compound  space group  functional  result
Y$_2$CoIr$_3$Si$_4$  P-4m2  r2SCAN  ΔE$_{hull}$ 59 meV per atom; cohesion energy 6.31 eV atom⁻¹; total DOS at the Fermi energy 0.51 per eV per atom; unrenormalised electronic heat capacity coefficient 12.1 mJ/(mol K²); density 9.51 g/cc; spin-orbit-corrected formation energy per atom -1.010 eV atom⁻¹
La$_6$Co$_2$Rh  P-31m  r²SCAN+rVV10  ΔE$_{hull}$ 117 meV per atom; cohesion energy 4.69 eV atom⁻¹; total DOS at the Fermi energy 1.02 per eV per atom; unrenormalised electronic heat capacity coefficient 21.69 mJ/(mol K²); density 6.22 g/cc